InS in Pnma by PET-OMAD-S (machine-learned potential) -> unit-cell volume (Z = 4) 183.2 Å³
MgZrCu in P4/nmm, No. 129 by DFT-LDA -> unit cell volume (Z = 2) 106.0 Å³, volume per atom 17.67 Å³
LaYN2 in C2/m, No. 12 by GGA-PBE -> cell volume V 267.6 Å³, number of atoms in the cell 16, volume per atom 16.73 Å³
Ce2OsN3 in Immm, No. 71 by r²SCAN -> conventional cell volume 168.6 Å³, number of atoms in the cell 12
Hg2SnSe4 in I-4, No. 82 by DFT-LDA -> unit cell volume (14 atoms) 372.0 Å³
Sr2Au3Ag4 in Fmmm, No. 69 by r²SCAN -> unit-cell volume 781.7 Å³, number of formula units Z 4
CdZnTe2 in P3m1 by r²SCAN -> cell volume V 126.3 Å³, number of formula units Z 1
Hf2CN in R-3m, No. 166 by GGA-PBEsol -> volume of the unit cell (hexagonal axes) 141.5 Å³, number of formula units Z 3